compound  space group  method  interband ε2 averaged over 800–2500 nm
HfTaPt4  C2/m, No. 12  r2SCAN  13
Pt3Al  P4/mbm  r2SCAN  37
Nb4InAlC2  P-6m2, No. 187  r2SCAN  25
Ba4Rh3C5  C2/m, No. 12  r2SCAN  13
Ca2PdP3  Fmmm, No. 69  r2SCAN  9.1
ZrZnSi  Pnma, No. 62  r2SCAN  38
ZrVPd6  P4/mmm, No. 123  r2SCAN  21
ZrNiRhGa  I-4m2, No. 119  r2SCAN  28
Pa2MgIr2  P4/mbm, No. 127  r2SCAN  48
MoCr2Rh5  I4/mmm, No. 139  r2SCAN  76
U2RuGa8  P4/mmm  r2SCAN  37
Sc2PdCuGa4  Amm2, No. 38  r2SCAN  33
Ba2RuRhGa6  Immm, No. 71  r2SCAN  19
Sc8GeP3Se4  R-3m, No. 166  r2SCAN  3.4
Sc2CoNi  P4/mmm  r2SCAN  15
Hf3As  C2/c, No. 15  r2SCAN  38
Sc3PSe2  C2/m, No. 12  r2SCAN  14
Hf5Sn3N  P63/mcm  r2SCAN  24
EuYbSi4N7  P63mc  r2SCAN  0.11
ScRh2Ge  Cmcm  r2SCAN  23
mooihoekite Cu9Fe9S16  -  r2SCAN  8.5
Mg6IrBi2  Immm, No. 71  r2SCAN+rVV10  17
Ta6MnSn2  P-62m, No. 189  r2SCAN  39
BaPt6Sb4  I-42m  r2SCAN  33
MgIr4Ge6  I-42m, No. 121  r2SCAN  13
TiRh2Pt  P4/mmm  r2SCAN  31
Nb2VSi6  C222, No. 21  r2SCAN  16
MgNi2Sn  P6_3/mmc, No. 194  r2SCAN  14
La2Pd4Sb3As  P-4m2  r2SCAN  32
BiPd3O6  Cmmm, No. 65  r2SCAN  10
Ca3Ga2Al4  C2/m, No. 12  r2SCAN  31
NbV2C2  R-3m, No. 166  r2SCAN  33